Simulation summary

crystal, symmetry, system, theory, result
NaTl2USe4, "P2/m, #10", -, r2SCAN+rVV10, nearest-neighbour bond length d(U–Se) 2.67 Å; nearest-neighbour bond length d(Na–Se) 2.92 Å; nearest-neighbour bond length d(Tl–Se) 3.17 Å
Rb4Ag3F10, I4/mmm, -, r2SCAN, average Bader volume of Rb 25.3 Å3; average Bader volume of Ag 14.1 Å3; average Bader volume of F 15.0 Å3
Ti3ICl7, "Cm, #8", -, r2SCAN+U+rVV10, volume per atom 25.9 A^3/atom
IrPTe, "Pbca, #61", evaluated at temperature T = 600 K, r2SCAN, phononic part of the thermal conductivity 12 W/(m K); isotopically pure lattice thermal conductivity 12 W/(m K); lattice thermal conductivity κL for 100 nm grains 7.1 W/(m K); lattice contribution to the thermal diffusivity 5.5 mm²/s; heat capacity at constant volume (Cv) 2.13 MJ/(m³ K); heat-capacity-weighted anharmonic linewidth (% of frequency) 0.49
Zn5S4Te, R3m, -, Stillinger-Weber (force field), "elastic modulus C44 25.12 GPa; ν (Hill average) 0.352; speed of sound (longitudinal, polycrystalline) 5.863 km s⁻¹; isotropic aggregate VS 2.802 km s⁻¹; Debye temperature ΘD from the average sound velocity 335.9 K"
Sc12AlSn3, "P4/mmm, #123", -, BEEF-vdW, density of states within about 0.4 eV of the Fermi energy 1.540 states/eV per atom
Mn3TiSe6, R3, -, r2SCAN, Mn 3d partial density of states at the Fermi level per eV per Mn atom 0.22; Ti 3d partial density of states at the Fermi level per eV per Ti atom 0.57; Se 4p partial density of states at the Fermi level per eV per Se atom 0.36
SrVI4, "P2/m, #10", -, PET-OMat-S+D3(BJ) (machine-learned potential), incompressibility 16 GPa
MnAs2, "C2/m, #12", -, r2SCAN, plasma energy ħω_p 3.06 eV; r.m.s. Fermi speed 4.26 ×10⁵ m/s; ρλ 24.3 ×10⁻¹⁶ Ω m²; minimum plasma frequency 1.71 eV; max. plasma freq. 3.61 eV; resistivity scaling figure of merit ρλ for the best axis 15.9 ×10⁻¹⁶ Ω m²
ZrGeF6, P2/c, -, r2SCAN+rVV10, vibrational Helmholtz free energy at 50 K 50 meV atom⁻¹; vibrational Helmholtz free energy at 100 K 48 meV atom⁻¹; vibrational Helmholtz free energy at 200 K 36 meV atom⁻¹; vibrational Helmholtz free energy at 298 K 15 meV atom⁻¹; vibrational Helmholtz free energy at 600 K -89 meV atom⁻¹; vibrational Helmholtz free energy at 1000 K -284 meV atom⁻¹
Ba2LaPN4, "P21/m, #11", -, HSE06, computed Eg^dir 2.10 eV
Li2AgSbSe4, "I-4, #82", -, r2SCAN, r2SCAN band gap without spin-orbit coupling 1.19 eV